First-principles data

At the r²SCAN level, IrAuF6 in R-3 shows a conventional cell volume (hexagonal axes) of 330.1 Å³ and a number of atoms in the cell of 24. According to r²SCAN, monoclinic Si4P4SeS in Cm has a unit cell volume of 416.8 Å³ and a number of atoms in the cell of 20.